CuLa2CsSe4 (Cmcm, #63), (100) face, terminated by CuLa2CsSe4 over CuLa2CsSe4, from the bulk band edges by HSE => surface electron affinity 2.94 eV
Sr(SH)2·2H2O (C2/m) by r²SCAN+rVV10 => hole mass (at 2° from a) 1.9 m_e, hole mass (along b) 2.2 m_e, hole mass (at 2° from the normal to the ab plane) 7.6 m_e